Computed values

## Li2Mg2US6 (C2/m)
r²SCAN results
ΔH_f: -1.51 eV atom⁻¹

## aluminum-oxygen glass (40 at.% Al and 60 at.% O), electrons trapped by the film itself, site average
HSE06 results
remark: this method failed its lab check; a learned potential made the glass; often metastable
trap level E_t − E_v (0/-): 5.77 eV
trap depth E_c − E_t (0/-): -0.30 eV

## cubic FeTe2 (Pa-3), (211)-oriented surface
r²SCAN results
E_vac − E_F: 4.96 eV

## Immm LiC(011) on R-3c RhF3(01-12)
r²SCAN+rVV10 with HSE06 band edges results
valence band lineup (LiC measured from RhF3): -0.110 eV
conduction band lineup (LiC measured from RhF3): 1.33 eV

## triclinic Rb2Cu(H2P2O7)2·2H2O (P-1)
r²SCAN results
B/G: 1.74
v_l: 3.53 km s⁻¹
transverse sound velocity: 2.01 km s⁻¹
Debye velocity: 2.24 km s⁻¹
Θ_D: 289 K
minimum lattice thermal conductivity κ_min: 0.79 W/m·K

## film of orthorhombic ScGe(010) on cubic LaP(100)
r²SCAN+rVV10 results
shortest interatomic distance across the interface: 2.69 Å
potential step due to the interface dipole: -0.53 eV

## cubic CaTe(100)/trigonal SiO2(10-11) junction, lattice match 2
r²SCAN+rVV10 with HSE06 band edges results
valence band lineup (CaTe measured from SiO2): 3.64 eV
conduction band lineup (CaTe measured from SiO2): -2.20 eV

## Ti3CAs (Cmcm)
r²SCAN results
bulk modulus K: 173 GPa

## orthorhombic SnICl (Pnma)
r²SCAN+rVV10 results
hole effective mass along b: 0.69 m₀
hole effective mass along [100]: 1.9 m₀
c-axis hole effective mass: 1.9 m₀

## hexagonal ordered Sr0.5Ca0.5Au2 (P6/mmm)
r²SCAN results
elastic constant C11: 121 GPa
elastic constant C12: 99.1 GPa
elastic constant C13: 35.7 GPa
elastic constant C33: 63.6 GPa
elastic constant C44: 20.0 GPa

## VZr2S6 (P-31m)
BEEF-vdW results
calculated band gap: 0.00 eV

## trigonal BaMgHg2Al2 (P-3m1), lattice fixed to that of BaMgAu2Al2
r²SCAN-L results
density of states within about 0.2 eV of the Fermi energy: 0.424 states/eV per atom

## rhombohedral Hf2Ti2Nb3 (R-3m)
r²SCAN results
absolute value of the nuclear quadrupole coupling constant of titanium: 0.482 MHz
highest nuclear quadrupole resonance frequency of titanium: 0.103 MHz

## rhombohedral LiBaB9O15 (R-3c), r²SCAN-relaxed geometry
PBEsol with ACBN0's U's results
calculated band gap: 8.60 eV

## NbMnB4 (P6/mmm)
r²SCAN results
N(E_F): 0.28 per eV per atom

## orthorhombic Th2Se5 (Pbcn), vanadium replacing Th
r²SCAN, against HSE06's band edges results
distance of the deepest charge transition level from the closer band edge: 0.30 eV